Calculated properties

Co2Fe3Sb(PO4)6 in P1
functional: r2SCAN+U
elastic stiffness C11: 205 GPa
elastic stiffness C12: 106 GPa
elastic stiffness C13: 101 GPa
elastic stiffness C22: 223 GPa
elastic stiffness C23: 112 GPa
elastic stiffness C33: 233 GPa